Calculated properties

Compound; Symmetry; Functional; Cell volume (14 atoms) [Å³]
HfSi₂N₄; Pm; MACE-MPA-0 (machine-learned potential); 173.9